First-principles data

Within r2SCAN+rVV10, cerium indium telluride (CeInTe₂) (R-3m, no. 166) is found to have an energy above hull of 57 meV/atom, a cohesive energy of 4.14 eV/atom, a density of 5.91 g/cm³ and a formation energy with spin-orbit coupling of -1.131 eV/atom. Within r2SCAN+rVV10, thallium yttrium neptunium telluride (Tl₃YNp₂Te₆) (C2/m, no. 12) is found to have an energy above hull of 0.0 meV/atom, a cohesive energy of 4.11 eV/atom and a density of 7.63 g/cm³. Within r2SCAN+rVV10, K₂N₂Se (C2/c, no. 15) is found to have an energy above hull of 0.0 meV/atom, a cohesive energy of 3.63 eV/atom and a density of 2.62 g/cm³. zinc tin fluoride (Zn₂SnF₆) (P-31m, no. 162) was studied in r²SCAN, where its energy above hull equals 48 meV/atom, its cohesive energy equals 3.76 eV/atom, its density equals 4.80 g/cm³ and its formation energy with spin-orbit coupling equals -2.476 eV/atom. La₃O₄Br (Cmcm, no. 63) was studied in r²SCAN, where its energy above hull equals 0.0 meV/atom, its cohesive energy equals 6.61 eV/atom and its density equals 5.59 g/cm³. Within r2SCAN+rVV10, OsBr4 (Pbca) is found to have an energy above hull of 32 meV/atom, a cohesive energy of 3.09 eV/atom, a density of 6.13 g/cm³ and a formation energy with spin-orbit coupling of -0.193 eV/atom. Within r²SCAN, CaCuCmO₃Cl (P4/nmm, no. 129) is found to have an energy above hull of 11 meV/atom, a cohesive energy of 5.34 eV/atom, a density of 7.00 g/cm³, a net moment of 0.00 μB per formula unit and a formation energy with spin-orbit coupling of -2.529 eV/atom. Within r2SCAN+rVV10, C₆H₁₆Br₄N₂Pb (P2₁/c, no. 14) is found to have an energy above hull of 137 meV/atom, a cohesive energy of 3.83 eV/atom, a density of 2.83 g/cm³ and a formation energy with spin-orbit coupling of -0.299 eV/atom. Within r²SCAN, lithium actinium rhodium oxide (LiAc₄RhO₈) (Cmmm, no. 65) is found to have an energy above hull of 13 meV/atom, a cohesive energy of 6.10 eV/atom, a density of 8.43 g/cm³ and a formation energy with spin-orbit coupling of -2.966 eV/atom. Within r2SCAN+U, lithium thallium plutonium fluoride (LiTl₂PuF₆) (Pmmn, no. 59) is found to have an energy above hull of 83 meV/atom and a density of 7.25 g/cm³. Within r2SCAN+rVV10, thallium barium uranium sulfide (TlBaUS₄) (I4mm, no. 107) is found to have an energy above hull of 59 meV/atom, a cohesive energy of 4.85 eV/atom, a density of 5.61 g/cm³ and a formation energy with spin-orbit coupling of -1.572 eV/atom. titanium niobium oxide (Ti₃NbO₈) (Cmc2₁, no. 36) was studied in r2SCAN+U, where its energy above hull equals 103 meV/atom and its density equals 4.24 g/cm³. NpGeBr₆ (C2/m, no. 12) was studied in r2SCAN+rVV10, where its energy above hull equals 83 meV/atom, its cohesive energy equals 3.44 eV/atom, its density equals 5.03 g/cm³ and its formation energy with spin-orbit coupling equals -1.203 eV/atom. Within r²SCAN, Fr₂LiIr(CN)₆ (Fm-3m, no. 225) is found to have an energy above hull of 0.0 meV/atom, a density of 4.29 g/cm³ and a formation energy with spin-orbit coupling of -0.309 eV/atom. Within r2SCAN+rVV10, barium scandium protactinium sulfide (Ba₂ScPaS₆) (P2₁/c, no. 14) is found to have an energy above hull of 0.0 meV/atom, a cohesive energy of 5.67 eV/atom, a density of 4.74 g/cm³ and a formation energy with spin-orbit coupling of -2.279 eV/atom. TlAs4F13 (I-4) was studied in r²SCAN, where its energy above hull equals 0.0 meV/atom, its cohesive energy equals 3.64 eV/atom, its density equals 4.29 g/cm³ and its formation energy with spin-orbit coupling equals -2.238 eV/atom. Within r2SCAN+rVV10, Ba₂MgSbAs (Cmc2₁, no. 36) is found to have an energy above hull of 30 meV/atom, a cohesive energy of 3.62 eV/atom, a density of 4.73 g/cm³ and a formation energy with spin-orbit coupling of -1.198 eV/atom. Within r²SCAN, SrMnPoO₆ (P312, no. 149) is found to have an energy above hull of 35 meV/atom, a cohesive energy of 4.49 eV/atom, a density of 5.81 g/cm³ and a formation energy with spin-orbit coupling of -1.715 eV/atom. Within r2SCAN+rVV10, C₁₀H₁₀Br₄ (P2₁/c, no. 14) is found to have an energy above hull of 103 meV/atom, a cohesive energy of 4.50 eV/atom and a density of 2.54 g/cm³. Within r2SCAN+rVV10, Rb2Se (Pnma) is found to have an energy above hull of 0.0 meV/atom, a cohesive energy of 2.72 eV/atom and a density of 3.67 g/cm³. Experiment gives Rb2Se (Fm-3m) a cohesive energy of 2.78 eV per atom (heats of formation). Experiment gives Rb2Se (cubic, Fm-3m) a density of 3.22 g/cm³ (298 K). SiP₂Se₆ (R3, no. 146) was studied in r2SCAN+rVV10, where its energy above hull equals 12 meV/atom, its cohesive energy equals 3.32 eV/atom and its density equals 4.28 g/cm³. Within r2SCAN+rVV10, C₁₁H₁₂N₂O₃S (P-1, no. 2) is found to have an energy above hull of 168 meV/atom, a cohesive energy of 4.90 eV/atom and a density of 1.54 g/cm³. Within r2SCAN+rVV10, BaAgMgCl6 (C2) is found to have an energy above hull of 66 meV/atom, a cohesive energy of 3.55 eV/atom and a density of 3.23 g/cm³. NdDy3S6 (P21/m) was studied in r²SCAN (remark: 4f levels left out), where its energy above hull equals 0.0 meV/atom and its density equals 5.78 g/cm³. Within r²SCAN, strontium aluminum tantalate (P4/mmm, no. 123) is found to have an energy above hull of 59 meV/atom, a cohesive energy of 6.53 eV/atom, a density of 6.61 g/cm³ and a formation energy with spin-orbit coupling of -3.312 eV/atom. Within r²SCAN, europium magnesium nickel hydride (EuMgNiH₄) (P2₁3, no. 198) is found to have an energy above hull of 0.0 meV/atom, a cohesive energy of 3.04 eV/atom and a density of 5.09 g/cm³. Within r2SCAN+rVV10, sodium strontium cerium sulfide (Na₂Sr₃CeS₆) (C2/m, no. 12) is found to have an energy above hull of 26 meV/atom, a cohesive energy of 4.69 eV/atom and a density of 3.55 g/cm³. Ca₂N₂I (C2/c, no. 15) was studied in r²SCAN, where its energy above hull equals 23 meV/atom, its cohesive energy equals 4.10 eV/atom, its density equals 3.87 g/cm³ and its formation energy with spin-orbit coupling equals -1.094 eV/atom. sodium calcium cadmium arsenide (Na₂CaCdAs₂) (Pmc2₁, no. 26) was studied in r²SCAN, where its energy above hull equals 0.0 meV/atom, its cohesive energy equals 2.67 eV/atom and its density equals 4.10 g/cm³. Within r2SCAN+rVV10, Cs2RuI2F4 (C2/m) is found to have an energy above hull of 56 meV/atom, a cohesive energy of 3.64 eV/atom, a density of 4.66 g/cm³ and a formation energy with spin-orbit coupling of -2.008 eV/atom. Within r2SCAN+rVV10, rubidium yttrium uranium telluride (Rb₂YUTe₄) (P2/m, no. 10) is found to have an energy above hull of 3 meV/atom, a cohesive energy of 4.20 eV/atom, a density of 5.51 g/cm³ and a formation energy with spin-orbit coupling of -1.428 eV/atom. lithium dysprosium yttrium sulfide (Li₂DyYS₄) (P2/m, no. 10) was studied in r²SCAN (remark: 4f levels left out), where its energy above hull equals 0.0 meV/atom and its density equals 4.01 g/cm³.